Calculated properties

We ran r2SCAN meta-GGA on NbLiF<sub>6</sub> (space group C222<sub>1</sub>) and found that its total spin moment per formula unit is 0.00 μB.
We ran r2SCAN meta-GGA on Sc7N (space group Cmc21) (remark: the magnetic order is undecided) and found that its total spin moment per formula unit is 5.3 μB.
When NaCN (space group Imm2) is calculated with r2SCAN meta-GGA, the total spin moment per formula unit is 0.00 μB.
When GeSb7Te4 (space group P-3m1) is calculated with r²SCAN+rVV10, the total spin moment per formula unit is 0.00 μB.